NaTaN2 (R3); r2SCAN meta-GGA; volume of the unit cell (hexagonal axes): 673.9 Å³; number of atoms in the cell: 36
monoclinic Hf2SSe3 (C2/m); rVV10; volume of the unit cell (24 atoms): 603.5 Å³; volume per atom: 25.15 Å³
cadmoselite (cadmium selenide); MACE-MPA-0 (machine-learned potential); volume of the unit cell (Z = 2): 121.2 Å³; volume per atom: 30.30 Å³
Ag2GaBSe2S2 (C2); HSE06 hybrid DFT; volume of the unit cell: 326.6 Å³; number of atoms in the cell: 16
trigonal In2AlNAs2 (P3m1); DFT (PBE); volume of the unit cell (Z = 1): 136.6 Å³; volume per atom: 22.77 Å³
tetragonal Hg2CdTeSe2 (I-4m2); r²SCAN+rVV10; volume of the unit cell (12 atoms): 367.7 Å³
monoclinic Ag3TeS3 (P21/m); MS-B86bl; volume of the unit cell (14 atoms): 334.5 Å³
tetragonal CaGa2SiN4 (I-42m); DFT (PBEsol); volume of the unit cell: 186.3 Å³; number of atoms in the cell: 16
Heusler ScCu2Al; DFT (PBEsol); volume of the unit cell (16 atoms): 230.7 Å³
tetragonal SnHgSeTe (I-4m2); MACE-MPA-0 (machine-learned potential); volume of the unit cell (16 atoms): 455.6 Å³; volume per atom: 28.48 Å³
wurtzite gallium nitride (P63mc); DFT-LDA; volume of the unit cell (4 atoms): 44.32 Å³
Ti2VSi2 (P4/mbm); HSE06 hybrid DFT; volume of the unit cell (10 atoms): 142.5 Å³